r²SCAN gives ScAl4N5 (space group R3m) a cell volume (hexagonal axes) of 324.6 Å³, a number of formula units Z of 3 and a volume per atom of 10.82 Å³.

r²SCAN predicts that tetragonal Mg4SrLi4 (space group No. 139) has a unit-cell volume (18 atoms) of 443.2 Å³.

r²SCAN+rVV10 predicts that 3R-WSe2 has a unit cell volume (hexagonal axes) of 186.4 Å³ and a number of atoms in the cell of 9.

r²SCAN predicts that rhombohedral InAg2RhLa4 (space group No. 166) has a volume of the conventional unit cell (hexagonal axes, Z = 3) of 650.4 Å³.

r²SCAN+D4 predicts that orthorhombic SnSr2Se5 (space group No. 18) has a volume of the unit cell (64 atoms) of 1755 Å³ and a volume per atom of 27.42 Å³.

r²SCAN gives monoclinic SrCaB10C4N4H6 (space group No. 8) a cell volume V of 477.9 Å³ and a number of formula units Z of 2.

MACE-MPA-0 (machine-learned potential) gives tetragonal Pd2CaGe2 (space group No. 139) a volume of the conventional unit cell of 192.3 Å³ and a number of atoms in the cell of 10.

GGA-PBE predicts that Pb4SiGe (space group P4/mmm) has a unit-cell volume of 184.6 Å³ and a number of formula units Z of 1.

r²SCAN gives hexagonal Th3Si5H (space group No. 189) a volume of the conventional unit cell of 179.9 Å³ and a number of atoms in the cell of 9.

LDA predicts that β-RuP4 has a conventional cell volume (Z = 3) of 226.4 Å³.

r²SCAN predicts that cubic perovskite SnCaO3 has a unit-cell volume of 65.12 Å³, a number of formula units Z of 1 and a volume per atom of 13.02 Å³.

r²SCAN gives monoclinic Hg2Cd2Se3Te (space group No. 6) a conventional cell volume of 245.4 Å³ and a number of formula units Z of 1.

PET-OMAD-S (machine-learned potential) predicts that trigonal Nb2C (space group No. 164) has a unit cell volume (3 atoms) of 41.49 Å³.

GGA-PBE gives spinel Al2ZnSe4 a volume of the conventional unit cell of 1249 Å³ and a number of atoms in the cell of 56.

PET-OMAD-S (machine-learned potential) gives monoclinic LaNa2SbTe4 (space group No. 10) a conventional cell volume of 259.3 Å³ and a number of formula units Z of 1.

r²SCAN gives tetragonal Ag6ScSi2 (space group No. 123) a conventional cell volume (9 atoms) of 156.4 Å³ and a volume per atom of 17.38 Å³.

r²SCAN gives CdZnSeTe (space group R3m) a unit cell volume (hexagonal axes) of 344.8 Å³ and a number of formula units Z of 3.

r²SCAN+D3 predicts that orthorhombic HfCl2 (space group No. 62) has a cell volume V of 262.4 Å³, a number of formula units Z of 4 and a volume per atom of 21.87 Å³.

r²SCAN+rVV10 predicts that BaSnS2 (space group P21/c) has a conventional cell volume of 460.8 Å³ and a number of atoms in the cell of 16.

PET-OMAD-S (machine-learned potential) predicts that orthorhombic CuTi (space group No. 38) has a unit cell volume (Z = 6) of 166.3 Å³.

r²SCAN+rVV10 gives orthorhombic Ru2MgSe5 (space group No. 29) a unit-cell volume of 1210 Å³ and a number of atoms in the cell of 64.

r²SCAN predicts that rhombohedral SnAu2Sb (space group No. 166) has a conventional cell volume (hexagonal axes) of 276.9 Å³ and a number of formula units Z of 3.

r²SCAN predicts that Sr2HgGe (space group Fm-3m) has a unit cell volume of 475.5 Å³ and a number of atoms in the cell of 16.

rev-vdW-DF2 predicts that TlF-I (space group No. 129) has a cell volume (Z = 2) of 87.44 Å³.